At the r²SCAN level, cubic intermetallic Cu3Ga (#221) shows a reflectivity at 450 nm of 65 %, a reflectivity at 550 nm of 67 %, a reflectivity at 633 nm of 65 % and a reflectivity at 650 nm of 66 %. According to r²SCAN, tetragonal ordered ScAs0.8P0.2 (#87) has a reflectivity at 450 nm of 40 %, a reflectivity at 550 nm of 42 %, a reflectivity at 633 nm of 43 % and a reflectivity at 650 nm of 43 %. At the r²SCAN level, tetragonal intermetallic SrPt2CuAl (#119) shows a reflectivity at 450 nm of 48 %, a reflectivity at 550 nm of 51 %, a reflectivity at 633 nm of 54 % and a reflectivity at 650 nm of 54 %. According to r²SCAN, tetragonal intermetallic Pt7InSn2Bi2 (#139) has a reflectivity at 450 nm of 63 %, a reflectivity at 550 nm of 63 %, a reflectivity at 633 nm of 63 % and a reflectivity at 650 nm of 61 %. According to r2SCAN+rVV10, monoclinic PdSbTe4 (#10) has a reflectivity at 450 nm of 67 %, a reflectivity at 550 nm of 73 %, a reflectivity at 633 nm of 78 % and a reflectivity at 650 nm of 78 %. According to r²SCAN, orthorhombic scandium tungsten silicide Sc2W4Si5 (#72) has a reflectivity at 450 nm of 48 %, a reflectivity at 550 nm of 50 %, a reflectivity at 633 nm of 50 % and a reflectivity at 650 nm of 49 %. According to r²SCAN, CaAg4Ge2 (Cmmm) has a reflectivity at 450 nm of 53 %, a reflectivity at 550 nm of 56 %, a reflectivity at 633 nm of 56 % and a reflectivity at 650 nm of 56 %. According to r²SCAN, tetragonal intermetallic Zr2FeRh (#123) has a reflectivity at 450 nm of 48 %, a reflectivity at 550 nm of 49 %, a reflectivity at 633 nm of 52 % and a reflectivity at 650 nm of 53 %.